When the (10-11) surface of Au5Sn [R32] (ending in half a plane of Sn over Au) is calculated with r2SCAN, the work function is 4.81 eV.
We ran r2SCAN on a (10-11)-oriented surface of Bi6ZrO12 [R-3] (terminated by O over Bi) and found that its work function is 5.08 eV.
We ran r2SCAN on a (111)-oriented surface of YbNi4Cd [F-43m] (terminated by 3 Ni over Yb) and found that its work function is 4.74 eV.
When the (001) surface of Ba2NbO4 [I4/mmm] (13.2 Å film) is calculated with r2SCAN, the work function is 2.29 eV.
When a (131)-oriented surface of LaNiSn2 [Cmcm] (no spin) is calculated with r2SCAN, the work function is 3.84 eV.
We ran r2SCAN on a (001)-oriented surface of La6Ir3Au2 [C2/m] (terminated by half a plane of Au over 3 La) and found that its work function is 3.31 eV.
When a (111)-oriented surface of Ir3Zn5 [Cmmm] is calculated with r2SCAN, the work function is 4.44 eV.
When a (100)-oriented surface of HfNi2Cu [I4/mmm] (3.8 Å film) is calculated with r2SCAN, the work function is 4.03 eV.
When a (011)-oriented surface of La5N4F [Immm] (terminated by La over N) is calculated with r2SCAN, the work function is 2.50 eV.
When a (10-10)-oriented surface of Ca5Bi3O12 [P-62m] (terminated by O over O and CaBi) is calculated with r2SCAN, the work function is 5.01 eV.
We ran r2SCAN on a (110)-oriented surface of ScRu3C [Pm-3m] (terminated by 2 Ru over ScRuC) and found that its work function is 4.38 eV.
When a (001)-oriented surface of SrAuIn [Pnma] (terminated by Sr over Au) is calculated with r2SCAN, the work function is 2.68 eV.
We ran r2SCAN on a (101)-oriented surface of Sr2Rh4Sn3Sb [P-4m2] (terminated by RhSb over RhSn) and found that its work function is 4.73 eV.
We ran r2SCAN on a (101)-oriented surface of ordered Ta0.8Nb0.2W [P4/mmm] (9.4 Å film) and found that its work function is 3.96 eV.
We ran r2SCAN on the (10-10) surface of Mg3RuPd2Sn3 [P-62m] (ending in Mg over Pd) and found that its work function is 4.35 eV.
We ran r²SCAN+rVV10 on a (001)-oriented surface of LaAuBi2 [P4/nmm] (terminated by 2 Bi over La) and found that its work function is 4.95 eV.
We ran r2SCAN on a (100)-oriented surface of LaGa3Al [I4mm] (4.5 Å film) and found that its work function is 4.35 eV.
When a (0001)-oriented surface of VRh3 [P6_3/mmc] (12.8 Å film) is calculated with r2SCAN, the work function is 5.05 eV.
We ran r2SCAN on a (100)-oriented surface of MgCuSn [F-43m] (terminated by half a plane of Cu over MgSn) and found that its work function is 4.06 eV.
We ran r2SCAN on a (20-1)-oriented surface of MgAu4Al [C2/m] (terminated by Au over Al) and found that its work function is 4.88 eV.
When a (041)-oriented surface of Th2Cu2Sn [Cmmm] is calculated with r2SCAN, the work function is 3.36 eV.
When a (031)-oriented surface of Y3Ag [Pnma] is calculated with r2SCAN, the work function is 3.44 eV.
When a (110)-oriented film of MnPd4Cu4 (about 11 Å thick (on the ordered crystal's own axes), with Ag for the outermost Cu) is calculated with PBEsol, the work function is 4.91 eV.
When a (221)-oriented surface of A15 Mo3Ge [Pm-3n] is calculated with r2SCAN, the work function is 4.17 eV.